DFT results

stannite AZTS, Al_Zn, in the growth that favours it most; r2SCAN with HSE06 band edges; formation energy with the Fermi level at midgap: 0.28 eV
terlinguaite (Hg2OCl); r2SCAN+rVV10 (remark: elastically unstable); D_calc: 8.48 g/cm^3; vs experiment: density = 9.31 g/cm³ (terlinguaite, X-ray)